First-principles data

PmMg16Al12 in #217; DFT-r2SCAN (remark: 4f levels left out); calculated band gap 0.00 eV